Calculated properties

We ran r2SCAN meta-GGA on CaCuZnSn2 (I-4m2, tetragonal) and found that its Ca 3d partial density of states at the Fermi level per eV per Ca atom is 0.18, its Cu 3d partial density of states at the Fermi level per eV per Cu atom is 0.076, its Zn 3d partial density of states at the Fermi level per eV per Zn atom is 0.008, its Sn 5s partial density of states at the Fermi level per eV per Sn atom is 0.021 and its Sn 5p partial density of states at the Fermi level per eV per Sn atom is 0.28. When Ti2Mn2IrPtAl2 (P-4m2, tetragonal) is calculated with r2SCAN+SOC, the magnetic anisotropy constant K is 2.11 MJ/m³ and the E_MAE is 1.5 meV per magnetic atom. We ran r2SCAN meta-GGA on Mg2Ni2Ge3 (C2/m, monoclinic) and found that its K0 is 101 GPa. When Sc2RuPd (P4/mmm) is calculated with r2SCAN meta-GGA, the K0 is 137 GPa. We ran DD-r2SCANH on LiAgIn2S4 (I-4) (on the lattice of LiAgGa2S4) and found that its computed direct band gap is 3.180 eV. When La4Ag2ZnAl (R-3m, rhombohedral) is calculated with r2SCAN meta-GGA, the 11 component of the elastic stiffness tensor in Voigt notation is 79.6 GPa, the 12 component of the elastic stiffness tensor in Voigt notation is 41.4 GPa, the 13 component of the elastic stiffness tensor in Voigt notation is 32.5 GPa, the 33 component of the elastic stiffness tensor in Voigt notation is 87.7 GPa, the 44 component of the elastic stiffness tensor in Voigt notation is 15.8 GPa and the 14 component of the elastic stiffness tensor in Voigt notation is -9.7 GPa. We ran r2SCAN+U+rVV10 on Sr2VCl6 (P2_1/c, monoclinic) and found that its main component Vzz of the EFG tensor at Sr is -2.93 ×10²¹ V/m², its ηQ(Sr) is 0.41, its magnitude of the Sr quadrupole coupling constant is 21.6 MHz, its highest ν_NQR(Sr) is 3.55 MHz, its main component Vzz of the EFG tensor at V is -1.41 ×10²¹ V/m² and its ηQ(V) is 0.81. We ran r2SCAN with HSE06 band edges on a Li-on-Ta antisite (LiTa) in LiTaO3 (Pnma, orthorhombic) (remark: further charges may be stable) and found that its (0/-) level relative to the valence band maximum is 1.36 eV, its (0/-) level's depth below the conduction band minimum is 2.88 eV, its (-/4-) level relative to the valence band maximum is 1.61 eV and its (-/4-) level's depth below the conduction band minimum is 2.63 eV.